Calculated properties

1. AlAcLi2Te2SeS in Cm: r2SCAN mean bond length at the Se site for 3-fold coordination 2.669 angstrom, mean bond length at the Te site for 3-fold coordination 2.701 angstrom